Computed values

With r2SCAN+U, we obtain for Ce7TcBr12 [R-3, No. 148] a Ce 5d PDOS at EF (states/eV/Ce atom) of 0.47, a Ce 4f PDOS at EF (states/eV/Ce atom) of 0.59, a Tc 4d PDOS at EF (states/eV/Tc atom) of 0.028 and a Br 4p PDOS at EF (states/eV/Br atom) of 0.027.
Calculations on Ca2Pt7Al12 [P-6, No. 174] with DFT (r2SCAN) yield a Ca 3d PDOS at EF (states/eV/Ca atom) of 0.28, a Pt 5d PDOS at EF (states/eV/Pt atom) of 0.17 and an Al 3p PDOS at EF (states/eV/Al atom) of 0.32.
With DFT (r2SCAN), we obtain for Rb2AcTa2O7 [I4/mmm] an Ac 6d PDOS at EF (states/eV/Ac atom) of 0.039, an Ac 5f PDOS at EF (states/eV/Ac atom) of 0.029, a Ta 5d PDOS at EF (states/eV/Ta atom) of 0.41 and an O 2p PDOS at EF (states/eV/O atom) of 0.022.
With DFT (r2SCAN), we obtain for Hf4Ti3 [P63/m] a Hf 5d PDOS at EF (states/eV/Hf atom) of 0.66 and a Ti 3d PDOS at EF (states/eV/Ti atom) of 0.91.
With DFT (r2SCAN), we obtain for Pt2AuIn4 [R-3m, No. 166] a Pt 5d PDOS at EF (states/eV/Pt atom) of 0.22, an Au 5d PDOS at EF (states/eV/Au atom) of 0.068, an In 5s PDOS at EF (states/eV/In atom) of 0.087 and an In 5p PDOS at EF (states/eV/In atom) of 0.42.
Calculations on BaZnGa [P-1, No. 2] with DFT (r2SCAN) yield a Ba 5d PDOS at EF (states/eV/Ba atom) of 0.46, a Zn 3d PDOS at EF (states/eV/Zn atom) of 0.008, a Ga 4s PDOS at EF (states/eV/Ga atom) of 0.024 and a Ga 4p PDOS at EF (states/eV/Ga atom) of 0.44.
Calculations on Sc5Se8 [C2/m, No. 12] with r2SCAN+rVV10 yield a Sc 3d PDOS at EF (states/eV/Sc atom) of 0.087 and a Se 4p PDOS at EF (states/eV/Se atom) of 0.52.
With DFT (r2SCAN), we obtain for VNi14Ge [P4/mmm, No. 123] a V 3d PDOS at EF (states/eV/V atom) of 0.88, a Ni 3d PDOS at EF (states/eV/Ni atom) of 1.20, a Ge 4s PDOS at EF (states/eV/Ge atom) of 0.023 and a Ge 4p PDOS at EF (states/eV/Ge atom) of 0.30.
Calculations on Y4C2F [Imma] with DFT (r2SCAN) yield an Y 4d PDOS at EF (states/eV/Y atom) of 0.62, a C 2p PDOS at EF (states/eV/C atom) of 0.050 and a F 2p PDOS at EF (states/eV/F atom) of 0.023.
Calculations on CaGaF6 [Fm-3m, No. 225] with DFT (r2SCAN) yield a Ca 3d PDOS at EF (states/eV/Ca atom) of 0.016, a Ga 4s PDOS at EF (states/eV/Ga atom) of 0.00, a Ga 4p PDOS at EF (states/eV/Ga atom) of 0.005 and a F 2p PDOS at EF (states/eV/F atom) of 1.43.
Calculations on B2 PdZn [Pm-3m] with DFT (r2SCAN) yield a Pd 4d PDOS at EF (states/eV/Pd atom) of 0.27 and a Zn 3d PDOS at EF (states/eV/Zn atom) of 0.007.
Calculations on Rb3Ce3MgSe8 [R-3m, No. 166] with r2SCAN+rVV10 yield a Ce 5d PDOS at EF (states/eV/Ce atom) of 0.006, a Ce 4f PDOS at EF (states/eV/Ce atom) of 4.66 and a Se 4p PDOS at EF (states/eV/Se atom) of 0.004.
Calculations on YFeAl [Amm2, No. 38] with DFT (r2SCAN) yield an Y 4d PDOS at EF (states/eV/Y atom) of 0.61, a Fe 3d PDOS at EF (states/eV/Fe atom) of 0.59 and an Al 3p PDOS at EF (states/eV/Al atom) of 0.27.
Calculations on Sr2Au2Zn [C2/m] with DFT (r2SCAN) yield a Sr 4d PDOS at EF (states/eV/Sr atom) of 0.55, an Au 5d PDOS at EF (states/eV/Au atom) of 0.041 and a Zn 3d PDOS at EF (states/eV/Zn atom) of 0.004.
With DFT (r2SCAN), we obtain for ordered In0.5Ga4.5Sn [P4/mmm, No. 123] an In 5s PDOS at EF (states/eV/In atom) of 0.10, an In 5p PDOS at EF (states/eV/In atom) of 0.19, a Ga 4s PDOS at EF (states/eV/Ga atom) of 0.090, a Ga 4p PDOS at EF (states/eV/Ga atom) of 0.26, a Sn 5s PDOS at EF (states/eV/Sn atom) of 0.070 and a Sn 5p PDOS at EF (states/eV/Sn atom) of 0.35.
With DFT (r2SCAN), we obtain for MgZrRuIr [F-43m, No. 216] a Zr 4d PDOS at EF (states/eV/Zr atom) of 0.66, a Ru 4d PDOS at EF (states/eV/Ru atom) of 0.67 and an Ir 5d PDOS at EF (states/eV/Ir atom) of 0.35.